First-principles data

Calculations on RePdP2 [No. 31] with r2SCAN+rVV10 yield a D_calc of 10.19 g/cm^3, an energy relative to competing phases of 145 meV atom⁻¹, a cohesive energy of 5.21 eV atom⁻¹ and an electronic DOS g(EF) of 0.38 per eV per atom.
Calculations on CuC2N2O2 [No. 2] with r2SCAN+D3(BJ) (remark: not the ground state) yield a D_calc of 2.812 g/cm^3, an average nearest-neighbour interatomic distance of 1.285 Å, an a-axis lattice constant of 3.526 Å, a lattice parameter b of 5.068 Å, a c-axis length of 5.515 Å and an average distance from the O site to its first coordination shell of 1.219 Å.
With DFT (LDA), we obtain for Sr2BeAl [No. 160] a D_calc of 2.83 g/cm^3, an energy relative to competing phases of 194 meV atom⁻¹ and an electronic DOS g(EF) of 1.21 per eV per atom.
Calculations on Bi3Te [No. 59] with r2SCAN+rVV10 yield a D_calc of 9.34 g/cm^3.
Calculations on ZnIn2SnO6 [R3] with r2SCAN+rVV10 yield a D_calc of 7.11 g/cm^3, an energy relative to competing phases of 32 meV atom⁻¹ and a cohesive energy of 4.59 eV atom⁻¹.
With DFT-r2SCAN, we obtain for Fe3CoNi6 [No. 11] a D_calc of 8.79 g/cm^3, an energy relative to competing phases of 72 meV atom⁻¹, a cohesive energy of 4.74 eV atom⁻¹ and an electronic DOS g(EF) of 0.62 per eV per atom.
With r2SCAN+rVV10, we obtain for a-Ge0.42Si0.22Te0.36 (remark: a learned potential made the glass) a material density of 4.897 g/cm^3, a Young's modulus of elasticity of 45.159 GPa, an average atomic coordination of 3.293, a bond length averaged over all bonds of 2.542 Å and a formation energy of 0.104 eV atom⁻¹.
With DFT-r2SCAN, we obtain for Ni6InAs [No. 123] a D_calc of 9.49 g/cm^3, an energy relative to competing phases of 46 meV atom⁻¹, a cohesive energy of 4.25 eV atom⁻¹ and an electronic DOS g(EF) of 0.58 per eV per atom.
Calculations on Cr3MnAl2 [No. 99] with DFT-r2SCAN yield a D_calc of 5.37 g/cm^3, an energy relative to competing phases of 50 meV atom⁻¹, a cohesive energy of 3.62 eV atom⁻¹ and an electronic DOS g(EF) of 0.44 per eV per atom.
Calculations on Y2NiMg [No. 123] with DFT-PBEsol yield a D_calc of 4.768 g/cm^3, an average nearest-neighbour interatomic distance of 3.000 Å, an a-axis lattice constant of 3.410 Å, a c-axis length of 7.811 Å and a Mg-site bond length averaged over the 14 nearest neighbours of 3.445 Å.
With r2SCAN+rVV10, we obtain for a-HfAlOxNy (Hf:Al = 77:23, O:N = 92:8) (remark: a learned potential made the glass) a material density of 8.448 g/cm^3, a Young's modulus of elasticity of 153.124 GPa, an average number of nearest neighbors per cation of 5.944, a bond length averaged over all bonds of 2.061 Å and a formation energy of -3.438 eV atom⁻¹.
With r2SCAN+rVV10, we obtain for amorphous Hf61Al23Ti16 oxide (remark: a learned potential made the glass) a material density of 7.569 g/cm^3, a Young's modulus of elasticity of 161.525 GPa, an average number of nearest neighbors per cation of 6.000, a bond length averaged over all bonds of 2.034 Å and a formation energy of -3.555 eV atom⁻¹.